DFT results

Task: estimate the phonons alone in PBEsol, with the spins held in order, at 300 K result for GaFe (space group P4/mmm, no. 123).
Answer: intrinsic (phonon-limited) resistivity ρ at 300 K 47.07 μΩ·cm and phonon-limited electron MFP at 300 K 5.0 nm

Task: estimate the phonons alone in PBEsol, with the spins held in order, at 300 K result for GaCo4FeMnSi (space group P4/mmm, no. 123).
Answer: intrinsic (phonon-limited) resistivity ρ at 300 K 10.94 μΩ·cm and phonon-limited electron MFP at 300 K 16.5 nm